hexagonal CsCr₃S₃ (P6₃/m) was studied in DFT-r2SCAN, where its distance to the convex hull equals 0.0 meV atom⁻¹, its cohesion energy equals 3.87 eV per atom and its theoretical density equals 3.87 g/cm³.

Within r2SCAN+rVV10 with HSE06 band edges, Sr₂ZnN₂(110) grown on hexagonal CdSe(112̄0) is found to have a band offset VBM(Sr₂ZnN₂) − VBM(CdSe) of 0.21 eV and a band offset CBM(Sr₂ZnN₂) − CBM(CdSe) of 0.37 eV.

Within DFT-PBEsol, Mg3GeS4 (I-42m) (on the lattice of Mg3GeSe4) is found to have a wavenumber of the lowest-lying optical phonon at the Brillouin zone centre (negative if imaginary) of 107.0 cm-1, a direction-averaged optical dielectric constant of 5.209, a zero-frequency electronic refractive index (directional average) of 2.282 and a birefringence (n_e − n_o) of -0.039.

tetragonal HfV₂N (P4/nmm) was studied in DFT-PBEsol, where its bulk modulus B_0 equals 228 GPa.